DFT results

Formula; Space group; Theory; Result
rhombohedral ZrPu3Rb4Se8; R-3m; r2SCAN+rVV10; "minimum zirconium–selenium bond distance d_min 2.76 Å; minimum plutonium–selenium bond distance d_min 2.93 Å; minimum rubidium–selenium bond distance d_min 3.37 Å"
tetragonal Li6Te2S; I4/mmm; r2SCAN meta-GGA; "minimum lithium–sulfur bond distance d_min 2.60 Å; minimum lithium–tellurium bond distance d_min 2.76 Å"
hexagonal PdMg3Sc3Ge2; P-62m; r2SCAN meta-GGA; "minimum magnesium–palladium bond distance d_min 2.66 Å; minimum magnesium–germanium bond distance d_min 2.70 Å; minimum scandium–germanium bond distance d_min 2.92 Å"
orthorhombic ZnNi6Mo; Pmm2; r2SCAN meta-GGA; "Ni–Ni nearest-neighbor distance 2.48 Å; minimum nickel–zinc bond distance d_min 2.51 Å; minimum molybdenum–nickel bond distance d_min 2.52 Å"
tetragonal AgPd3La2Sb4; P-4m2; r2SCAN meta-GGA; "minimum palladium–antimony bond distance d_min 2.61 Å; minimum silver–antimony bond distance d_min 2.75 Å; minimum lanthanum–antimony bond distance d_min 3.51 Å"
FeSe2O5; C2/c; r2SCAN+U; "minimum selenium–oxygen bond distance d_min 1.66 Å; minimum iron–oxygen bond distance d_min 2.12 Å"
monoclinic RuLi4SiO6; C2; r2SCAN meta-GGA; "minimum silicon–oxygen bond distance d_min 1.79 Å; minimum ruthenium–oxygen bond distance d_min 1.99 Å; minimum lithium–oxygen bond distance d_min 2.01 Å"
Fr2CrF5; P4/mmm; r2SCAN+U; "minimum chromium–fluorine bond distance d_min 1.90 Å; minimum francium–fluorine bond distance d_min 3.16 Å"